Simulation summary

- Li2SO4·H2O [P21]: r²SCAN electron effective mass along b 0.60 mₑ, conduction-band effective mass at 15° from [10−1] 0.62 mₑ, conduction-band effective mass at 8° from [101] 0.65 mₑ
- Li2Tl2USe4 [C2/m]: r²SCAN+rVV10 electron effective mass along b 2.5 mₑ, effective mass of electrons at an angle of 6° to the crystallographic c axis 3.2 mₑ, electron effective mass at 6° from the normal to the bc plane 5.9 mₑ
- TcKRbCl6 [P-31c]: r²SCAN+rVV10 electron mass m* in the basal (ab) plane 27 mₑ, me*[001] 31 mₑ
- TiInPbI6 [P1]: r²SCAN+U+rVV10 conduction-band effective mass at 14° from [111] 4.3 mₑ, conduction-band effective mass at 11° from [11−1] 7.7 mₑ, conduction-band effective mass at 10° from [1−1−1] 12 mₑ